- orthorhombic LiMnO4 (space group Cmcm, No. 63): r2SCAN (remark: without LO-TO splitting) highest optical phonon frequency at Γ 1019 cm-1
- tetragonal Y3Si6N11 (space group P4bm, No. 100): r2SCAN average volume per atom 12 Å^3/atom
- hexagonal ordered Hf0.5Ti0.5B2 (space group P6/mmm, No. 191): r2SCAN stiffness coefficient c11 646 GPa, stiffness coefficient c12 58.8 GPa, stiffness coefficient c13 115 GPa, stiffness coefficient c33 460 GPa, stiffness coefficient c44 266 GPa
- orthorhombic TaCr2B4 (space group Immm, No. 71): r2SCAN stiffness coefficient c44 223 GPa, stiffness coefficient c55 228 GPa, stiffness coefficient c66 266 GPa